Cu₈O₂₃Sr₁₆ [P1̄] was studied in r²SCAN+U, where its Cu 3d orbital occupancy per atom equals 9.4, its copper 3d band centre (filled states only, valence band top at zero) equals -3.85 eV, its O 2p orbital occupancy per atom equals 5.3 and its oxygen 2p band centre (filled states only, valence band top at zero) equals -2.45 eV. Within r²SCAN, Ga₃O₁₄SbSi₂Sr₃ [P321] is found to have a Sb 5p orbital occupancy per atom of 1.0, an antimony 5p band centre (filled states only, valence band top at zero) of -3.88 eV, a Si 3p orbital occupancy per atom of 0.9, a silicon 3p band centre (filled states only, valence band top at zero) of -3.42 eV, an O 2p orbital occupancy per atom of 5.1 and an oxygen 2p band centre (filled states only, valence band top at zero) of -1.87 eV. Within r²SCAN, ErRh2Ge2 [I4/mmm] is found to have a Ge 4p orbital occupancy per atom of 2.8 and a band center ε_4p − EF of occupied Ge states of -4.10 eV. B₂Fe₅Hf₂Si [P4/mbm] was studied in r²SCAN, where its B 2p orbital occupancy per atom equals 2.7 and its band center ε_2p − EF of occupied B states equals -3.94 eV. Within r²SCAN, La8RhIn3 [P63mc] is found to have a La 5d orbital occupancy per atom of 2.2, a band center ε_5d − EF of occupied La states of -1.50 eV, a La 4f orbital occupancy per atom of 0.1, a band center ε_4f − EF of occupied La states of -1.24 eV, a Rh 4d orbital occupancy per atom of 8.2 and a band center ε_4d − EF of occupied Rh states of -2.81 eV. Ho₄In₂₀Ni₁₁ [C2/m] was studied in r²SCAN, where its Ho 5d orbital occupancy per atom equals 2.3, its band center ε_5d − EF of occupied Ho states equals -2.45 eV, its Ni 3d orbital occupancy per atom equals 8.9, its band center ε_3d − EF of occupied Ni states equals -1.67 eV, its In 5s orbital occupancy per atom equals 1.1 and its band center ε_5s − EF of occupied In states equals -5.97 eV. pyrochlore bismuth iridate was studied in r²SCAN, where its Bi 6s orbital occupancy per atom equals 1.8, its band center ε_6s − EF of occupied Bi states equals -9.63 eV, its Bi 6p orbital occupancy per atom equals 1.3, its band center ε_6p − EF of occupied Bi states equals -5.28 eV, its Ir 5d orbital occupancy per atom equals 6.8 and its band center ε_5d − EF of occupied Ir states equals -3.31 eV. Within r²SCAN, CuSnZn [F4̄3m] is found to have a Cu 3d orbital occupancy per atom of 9.7, a band center ε_3d − EF of occupied Cu states of -3.80 eV, a Zn 3d orbital occupancy per atom of 10, a band center ε_3d − EF of occupied Zn states of -7.60 eV, a Sn 5s orbital occupancy per atom of 1.7 and a band center ε_5s − EF of occupied Sn states of -7.58 eV. Within r²SCAN, pyrite-type platinum dioxide is found to have a Pt 5d orbital occupancy per atom of 7.6, a platinum 5d band centre (filled states only, valence band top at zero) of -4.50 eV, an O 2p orbital occupancy per atom of 4.9 and an oxygen 2p band centre (filled states only, valence band top at zero) of -4.77 eV. Cu₃F₄K₂O₁₂P₄ [P2₁/c] was studied in r²SCAN+U, where its O 2p orbital occupancy per atom equals 5.1, its oxygen 2p band centre (filled states only, valence band top at zero) equals -2.94 eV, its F 2p orbital occupancy per atom equals 5.5 and its fluorine 2p band centre (filled states only, valence band top at zero) equals -5.43 eV. Within r²SCAN, GaLa₄OZn [Cmcm] is found to have a La 5d orbital occupancy per atom of 2.1, a band center ε_5d − EF of occupied La states of -1.86 eV, a La 4f orbital occupancy per atom of 0.2, a band center ε_4f − EF of occupied La states of -1.88 eV, a Zn 3d orbital occupancy per atom of 9.9 and a band center ε_3d − EF of occupied Zn states of -7.44 eV. Within r²SCAN, Ti3B4 [Immm] is found to have a Ti 3d orbital occupancy per atom of 2.8, a band center ε_3d − EF of occupied Ti states of -2.04 eV, a B 2p orbital occupancy per atom of 2.6 and a band center ε_2p − EF of occupied B states of -4.03 eV. InIr₄Te₈ [F4̄3m] was studied in r²SCAN+rVV10, where its In 5s orbital occupancy per atom equals 1.2, its band center ε_5s − EF of occupied In states equals -6.20 eV, its In 5p orbital occupancy per atom equals 1.8, its Ir 5d orbital occupancy per atom equals 8.1, its band center ε_5d − EF of occupied Ir states equals -2.68 eV and its Te 5s orbital occupancy per atom equals 1.8. La5Rh2Ag [I4/mcm] was studied in r²SCAN, where its La 5d orbital occupancy per atom equals 2.2, its band center ε_5d − EF of occupied La states equals -1.77 eV, its La 4f orbital occupancy per atom equals 0.2, its band center ε_4f − EF of occupied La states equals -1.73 eV, its Rh 4d orbital occupancy per atom equals 8.3 and its band center ε_4d − EF of occupied Rh states equals -2.67 eV. Mg3Pt2 [P-3m1] was studied in r²SCAN, where its Pt 5d orbital occupancy per atom equals 9.5 and its band center ε_5d − EF of occupied Pt states equals -3.20 eV. Ac₂NiO₆Sc [C2/m] was studied in r²SCAN+U, where its Ni 3d orbital occupancy per atom equals 8.0, its nickel 3d band centre (filled states only, valence band top at zero) equals -3.39 eV, its Sc 3d orbital occupancy per atom equals 1.2, its scandium 3d band centre (filled states only, valence band top at zero) equals -2.91 eV, its Ac 6d orbital occupancy per atom equals 1.0 and its actinium 6d band centre (filled states only, valence band top at zero) equals -2.75 eV.